C18H16CoN6O2S2 (P-1, no. 2); r²SCAN+rVV10; cobalt electric field gradient (V_zz) 14.8 ×10²¹ V/m²; Co quadrupolar asymmetry parameter η_Q 0.51; abs(C_Q) for Co 151 MHz; highest nuclear quadrupole resonance frequency of cobalt 31.4 MHz; oxygen electric field gradient (V_zz) -14.5 ×10²¹ V/m²; O quadrupolar asymmetry parameter η_Q 0.54
Ca2Y2In3 (R-3m, no. 166); DFT-r2SCAN; calcium electric field gradient (V_zz) -0.13 ×10²¹ V/m²; Ca quadrupolar asymmetry parameter η_Q 0.00; abs(C_Q) for Ca 0.125 MHz; highest nuclear quadrupole resonance frequency of calcium 0.027 MHz; yttrium electric field gradient (V_zz) 1.55 ×10²¹ V/m²; Y quadrupolar asymmetry parameter η_Q 0.00
C10H30N4NiO6 (P-1, no. 2); r²SCAN+rVV10; nickel electric field gradient (V_zz) 6.67 ×10²¹ V/m²; Ni quadrupolar asymmetry parameter η_Q 0.09; abs(C_Q) for Ni 26.1 MHz; highest nuclear quadrupole resonance frequency of nickel 13.1 MHz
Ta2CoB2 (Immm, no. 71); DFT-r2SCAN; tantalum electric field gradient (V_zz) 2.43 ×10²¹ V/m²; Ta quadrupolar asymmetry parameter η_Q 0.95; abs(C_Q) for Ta 186 MHz; highest nuclear quadrupole resonance frequency of tantalum 36.0 MHz; cobalt electric field gradient (V_zz) 2.19 ×10²¹ V/m²; Co quadrupolar asymmetry parameter η_Q 0.77
WNi6Cu (P4/mmm, no. 123); DFT-r2SCAN; tungsten electric field gradient (V_zz) 0.94 ×10²¹ V/m²; W quadrupolar asymmetry parameter η_Q 0.00; copper electric field gradient (V_zz) 0.88 ×10²¹ V/m²; Cu quadrupolar asymmetry parameter η_Q 0.00; abs(C_Q) for Cu 4.68 MHz; highest nuclear quadrupole resonance frequency of copper 2.34 MHz
Pd2CrSe6 (C2/m); r²SCAN+rVV10; chromium electric field gradient (V_zz) 1.96 ×10²¹ V/m²; Cr quadrupolar asymmetry parameter η_Q 0.14; abs(C_Q) for Cr 7.10 MHz; highest nuclear quadrupole resonance frequency of chromium 3.56 MHz
Fr2LiMnO4 (Cmc21, no. 36); r²SCAN+U; lithium electric field gradient (V_zz) 0.11 ×10²¹ V/m²; Li quadrupolar asymmetry parameter η_Q 0.28; abs(C_Q) for Li 0.107 MHz; highest nuclear quadrupole resonance frequency of lithium 0.054 MHz; manganese electric field gradient (V_zz) -0.65 ×10²¹ V/m²; Mn quadrupolar asymmetry parameter η_Q 0.23
La4Ni3FeO12 (P-1, no. 2); r²SCAN+U; iron electric field gradient (V_zz) 0.60 ×10²¹ V/m²; Fe quadrupolar asymmetry parameter η_Q 0.36
KAgThCl6 (P-31c, no. 163); r²SCAN+rVV10; potassium electric field gradient (V_zz) -0.194 ×10²¹ V/m²; K quadrupolar asymmetry parameter η_Q 0.00; abs(C_Q) for K 0.282 MHz; highest nuclear quadrupole resonance frequency of potassium 0.141 MHz; silver electric field gradient (V_zz) 0.132 ×10²¹ V/m²; Ag quadrupolar asymmetry parameter η_Q 0.00
CuRuF5 (Imm2, no. 44); DFT-r2SCAN; copper electric field gradient (V_zz) 8.48 ×10²¹ V/m²; Cu quadrupolar asymmetry parameter η_Q 0.42; abs(C_Q) for Cu 45.1 MHz; highest nuclear quadrupole resonance frequency of copper 23.2 MHz; ruthenium electric field gradient (V_zz) -11.3 ×10²¹ V/m²; Ru quadrupolar asymmetry parameter η_Q 0.54
CaRhBi3 (Amm2, no. 38); r²SCAN+rVV10; calcium electric field gradient (V_zz) -1.08 ×10²¹ V/m²; Ca quadrupolar asymmetry parameter η_Q 0.55; abs(C_Q) for Ca 1.07 MHz; highest nuclear quadrupole resonance frequency of calcium 0.222 MHz; rhodium electric field gradient (V_zz) -1.56 ×10²¹ V/m²; Rh quadrupolar asymmetry parameter η_Q 0.08
Li2MnRuO6 (C2, no. 5); r²SCAN+U; manganese electric field gradient (V_zz) -2.96 ×10²¹ V/m²; Mn quadrupolar asymmetry parameter η_Q 0.29; abs(C_Q) for Mn 23.6 MHz; highest nuclear quadrupole resonance frequency of manganese 6.97 MHz; ruthenium electric field gradient (V_zz) -11.2 ×10²¹ V/m²; Ru quadrupolar asymmetry parameter η_Q 0.09
Mg2MnO4 (P4122); r²SCAN+U; manganese electric field gradient (V_zz) 1.06 ×10²¹ V/m²; Mn quadrupolar asymmetry parameter η_Q 0.45; abs(C_Q) for Mn 8.43 MHz; highest nuclear quadrupole resonance frequency of manganese 2.44 MHz
Sr3YCoO6 (R-3c, no. 167); r²SCAN+U; cobalt electric field gradient (V_zz) 0.48 ×10²¹ V/m²; Co quadrupolar asymmetry parameter η_Q 0.00; abs(C_Q) for Co 4.88 MHz; highest nuclear quadrupole resonance frequency of cobalt 1.05 MHz; oxygen electric field gradient (V_zz) 7.06 ×10²¹ V/m²; O quadrupolar asymmetry parameter η_Q 0.21
NbB3 (C2/c, no. 15); DFT-r2SCAN; niobium electric field gradient (V_zz) 0.55 ×10²¹ V/m²; Nb quadrupolar asymmetry parameter η_Q 0.79; abs(C_Q) for Nb 4.25 MHz; highest nuclear quadrupole resonance frequency of niobium 0.672 MHz
ScAu2Zn2 (P21/m, no. 11); DFT-r2SCAN; scandium electric field gradient (V_zz) -1.04 ×10²¹ V/m²; Sc quadrupolar asymmetry parameter η_Q 0.75; abs(C_Q) for Sc 5.54 MHz; highest nuclear quadrupole resonance frequency of scandium 1.12 MHz
TaVSn (I4mm); DFT-r2SCAN; tantalum electric field gradient (V_zz) -4.00 ×10²¹ V/m²; Ta quadrupolar asymmetry parameter η_Q 0.00; abs(C_Q) for Ta 307 MHz; highest nuclear quadrupole resonance frequency of tantalum 65.7 MHz; vanadium electric field gradient (V_zz) -0.97 ×10²¹ V/m²; V quadrupolar asymmetry parameter η_Q 0.00
SrMn2P2 (I4/mmm, no. 139); DFT-r2SCAN; strontium electric field gradient (V_zz) -1.23 ×10²¹ V/m²; Sr quadrupolar asymmetry parameter η_Q 0.00; abs(C_Q) for Sr 9.10 MHz; highest nuclear quadrupole resonance frequency of strontium 1.52 MHz; manganese electric field gradient (V_zz) 3.05 ×10²¹ V/m²; Mn quadrupolar asymmetry parameter η_Q 0.00
Nb2Rh4Zn3 (C2/m, no. 12); DFT-r2SCAN; niobium electric field gradient (V_zz) 5.14 ×10²¹ V/m²; Nb quadrupolar asymmetry parameter η_Q 0.07; abs(C_Q) for Nb 39.7 MHz; highest nuclear quadrupole resonance frequency of niobium 6.62 MHz
Hf3Zr3MnTe2 (P-62m); DFT-r2SCAN; tellurium electric field gradient (V_zz) -6.57 ×10²¹ V/m²; Te quadrupolar asymmetry parameter η_Q 0.00
Y2Co17H3 (R-3m, no. 166); DFT-r2SCAN; yttrium electric field gradient (V_zz) 2.52 ×10²¹ V/m²; Y quadrupolar asymmetry parameter η_Q 0.00; hydrogen electric field gradient (V_zz) -0.23 ×10²¹ V/m²; H quadrupolar asymmetry parameter η_Q 0.01; abs(C_Q) for H 0.016 MHz; highest nuclear quadrupole resonance frequency of hydrogen 0.012 MHz
Na2LiAgCl4 (Imma, no. 74); DFT-r2SCAN; lithium electric field gradient (V_zz) 0.011 ×10²¹ V/m²; Li quadrupolar asymmetry parameter η_Q 0.59; abs(C_Q) for Li 0.010 MHz; highest nuclear quadrupole resonance frequency of lithium 0.005 MHz; silver electric field gradient (V_zz) -1.05 ×10²¹ V/m²; Ag quadrupolar asymmetry parameter η_Q 0.85
LuFe2Si2 (I4/mmm, no. 139); DFT-r2SCAN; silicon electric field gradient (V_zz) 0.97 ×10²¹ V/m²; Si quadrupolar asymmetry parameter η_Q 0.00
C6H15BrN2O4 (P21); r²SCAN+rVV10; bromine electric field gradient (V_zz) -3.80 ×10²¹ V/m²; Br quadrupolar asymmetry parameter η_Q 0.38; abs(C_Q) for Br 28.4 MHz; highest nuclear quadrupole resonance frequency of bromine 14.5 MHz
RhV3O9 (C2/c, no. 15); DFT-r2SCAN; rhodium electric field gradient (V_zz) -2.16 ×10²¹ V/m²; Rh quadrupolar asymmetry parameter η_Q 0.63
Ac6US12 (R-3, no. 148); r²SCAN+rVV10; actinium electric field gradient (V_zz) -24.6 ×10²¹ V/m²; Ac quadrupolar asymmetry parameter η_Q 0.43; uranium electric field gradient (V_zz) 20.8 ×10²¹ V/m²; U quadrupolar asymmetry parameter η_Q 0.00
Sr4AgGa (C2/c); DFT-r2SCAN; silver electric field gradient (V_zz) 6.06 ×10²¹ V/m²; Ag quadrupolar asymmetry parameter η_Q 0.15; gallium electric field gradient (V_zz) 5.25 ×10²¹ V/m²; Ga quadrupolar asymmetry parameter η_Q 0.42; abs(C_Q) for Ga 21.7 MHz; highest nuclear quadrupole resonance frequency of gallium 11.2 MHz
ScOF (Pnma); DFT-r2SCAN; scandium electric field gradient (V_zz) -3.16 ×10²¹ V/m²; Sc quadrupolar asymmetry parameter η_Q 0.69; abs(C_Q) for Sc 16.8 MHz; highest nuclear quadrupole resonance frequency of scandium 3.42 MHz; oxygen electric field gradient (V_zz) -0.51 ×10²¹ V/m²; O quadrupolar asymmetry parameter η_Q 0.28
BiF3 (Cmcm, no. 63); DFT-r2SCAN; bismuth electric field gradient (V_zz) -7.84 ×10²¹ V/m²; Bi quadrupolar asymmetry parameter η_Q 0.53; abs(C_Q) for Bi 80.0 MHz; highest nuclear quadrupole resonance frequency of bismuth 13.0 MHz
C9H10N2O4S (P21, no. 4); r²SCAN+rVV10; sulfur electric field gradient (V_zz) 15.9 ×10²¹ V/m²; S quadrupolar asymmetry parameter η_Q 0.48; abs(C_Q) for S 26.7 MHz; highest nuclear quadrupole resonance frequency of sulfur 13.9 MHz
Na3Cd2PtO6 (C2/m, no. 12); DFT-r2SCAN; cadmium electric field gradient (V_zz) 6.70 ×10²¹ V/m²; Cd quadrupolar asymmetry parameter η_Q 0.26
Ta4ZnGa (P4/mcc, no. 124); DFT-r2SCAN; tantalum electric field gradient (V_zz) -10.2 ×10²¹ V/m²; Ta quadrupolar asymmetry parameter η_Q 0.55; abs(C_Q) for Ta 782 MHz; highest nuclear quadrupole resonance frequency of tantalum 162 MHz; zinc electric field gradient (V_zz) 2.54 ×10²¹ V/m²; Zn quadrupolar asymmetry parameter η_Q 0.00